{"formula": "AuIn2ScO6", "sg": "P-1, triclinic", "xc": "r2SCAN", "unit cell volume [Å³]": 121.1, "number of formula units Z": 1}
{"formula": "AuNaCs", "sg": "P-3m1, trigonal", "xc": "r2SCAN+rVV10", "unit cell volume (6 atoms) [Å³]": 269.1}
{"formula": "D022 tantalum trialuminide", "sg": "I4/mmm, tetragonal", "xc": "r2SCAN", "unit cell volume (8 atoms) [Å³]": 125.1}
{"formula": "ZnMg3CdSTe4", "sg": "Cm, monoclinic", "xc": "r2SCAN", "unit cell volume (20 atoms) [Å³]": 613.9}
{"formula": "cerium oxyselenide", "sg": "P-3m1, trigonal", "xc": "LDA+U", "unit cell volume [Å³]": 96.05, "number of atoms in the cell": 5, "volume per atom [Å³]": 19.21}
{"formula": "CaMoS4", "sg": "I41/a", "xc": "HSE06", "unit cell volume [Å³]": 584.7, "number of formula units Z": 4}
{"formula": "R-phase TiNi", "sg": "P-3, trigonal", "xc": "PBEsol", "unit cell volume [Å³]": 235.5, "number of atoms in the cell": 18, "volume per atom [Å³]": 13.08}
{"formula": "anti-NiAs-type niobium nitride", "xc": "PBE", "unit cell volume (4 atoms) [Å³]": 42.87}
{"formula": "PtNiAl2", "sg": "P21", "xc": "PBEsol", "unit cell volume (8 atoms) [Å³]": 106.5}
{"formula": "GaAgSO", "sg": "I212121, orthorhombic", "xc": "r2SCAN", "unit cell volume (Z = 4) [Å³]": 274.3}
{"formula": "B5As4P", "sg": "I-4m2, tetragonal", "xc": "HSE06", "unit cell volume (20 atoms) [Å³]": 263.2}
{"formula": "Ca2SeTe", "sg": "R-3m, rhombohedral", "xc": "PBE", "unit cell volume (hexagonal axes) [Å³]": 354.0, "number of formula units Z": 3}
{"formula": "Sn5S2Se2Te", "sg": "R3m, rhombohedral", "xc": "SevenNet-0 (machine-learned potential)", "unit cell volume (hexagonal axes, 30 atoms) [Å³]": 846.2}
{"formula": "TaCo", "sg": "Pm-3m", "xc": "LDA", "remark": "not the ground state; doubtful", "unit cell volume (Z = 1) [Å³]": 26.93, "volume per atom [Å³]": 13.46}
{"formula": "Cu3Si2", "sg": "R-3m, rhombohedral", "xc": "r2SCAN", "unit cell volume (hexagonal axes, 15 atoms) [Å³]": 183.1}
{"formula": "La2Pd6B", "sg": "R-3m", "xc": "SevenNet-0 (machine-learned potential)", "remark": "doubtful: it relaxed to a cell whose proportions differ from the given one's by over 8%", "unit cell volume (hexagonal axes) [Å³]": 475.8, "number of formula units Z": 3, "volume per atom [Å³]": 17.62}
{"formula": "ordered Cs0.5Li0.5I", "sg": "P4/nmm, tetragonal", "xc": "r2SCAN", "unit cell volume [Å³]": 336.8, "number of atoms in the cell": 8}
{"formula": "AlP", "sg": "P42/mnm", "xc": "GFN1-xTB (tight binding)", "unit cell volume [Å³]": 180.0, "number of formula units Z": 4, "volume per atom [Å³]": 22.50}
{"formula": "scandium aluminate", "sg": "R3c, rhombohedral", "xc": "PBE", "unit cell volume (hexagonal axes) [Å³]": 300.8, "number of atoms in the cell": 30}
{"formula": "Hg2Cd2SSeTe2", "sg": "Amm2, orthorhombic", "xc": "HSE06", "unit cell volume [Å³]": 500.7, "number of formula units Z": 2}
{"formula": "magnesium cyanamide", "sg": "R-3m, rhombohedral", "xc": "MACE-MPA-0 (machine-learned potential)", "unit cell volume (hexagonal axes, Z = 3) [Å³]": 138.2}
{"formula": "sodium lanthanum titanate", "sg": "I-42m, tetragonal", "xc": "PBE", "unit cell volume [Å³]": 235.3, "number of formula units Z": 2}
{"formula": "La4GePTe2", "sg": "Cmmm, orthorhombic", "xc": "MACE-MPA-0 (machine-learned potential)", "unit cell volume (Z = 2) [Å³]": 506.5}
{"formula": "rock salt hafnium nitride", "xc": "r2SCAN", "unit cell volume [Å³]": 91.83, "number of atoms in the cell": 8, "volume per atom [Å³]": 11.48}
{"formula": "rock salt gallium telluride", "sg": "Fm-3m, cubic", "xc": "PET-MAD-S 1.6 (machine-learned potential)", "unit cell volume (8 atoms) [Å³]": 201.4, "volume per atom [Å³]": 25.18}
{"formula": "Li2NaAsO4", "sg": "Pmn21, orthorhombic", "xc": "r2SCAN", "unit cell volume (Z = 2) [Å³]": 181.9, "volume per atom [Å³]": 11.37}
{"formula": "VNbC2", "sg": "Pmm2", "xc": "r2SCAN+rVV10", "unit cell volume (4 atoms) [Å³]": 41.53, "volume per atom [Å³]": 10.38}
{"formula": "TaV2Mo5", "sg": "I4/mmm", "xc": "HSE06", "unit cell volume [Å³]": 240.4, "number of formula units Z": 2, "volume per atom [Å³]": 15.03}
{"formula": "AuK5Cl4", "sg": "C2/m, monoclinic", "xc": "HSE06", "unit cell volume (20 atoms) [Å³]": 669.5}
{"formula": "Pt6Fe2MnMg3", "sg": "Cmmm, orthorhombic", "xc": "MACE-MPA-0 (machine-learned potential)", "remark": "not the ground state", "unit cell volume (24 atoms) [Å³]": 363.1, "volume per atom [Å³]": 15.13}
{"formula": "Ta2CN", "sg": "P3m1, trigonal", "xc": "HSE03", "unit cell volume (4 atoms) [Å³]": 53.63, "volume per atom [Å³]": 13.41}
{"formula": "Li2SiH6", "sg": "P-31m, trigonal", "xc": "HSE06", "unit cell volume (9 atoms) [Å³]": 69.39}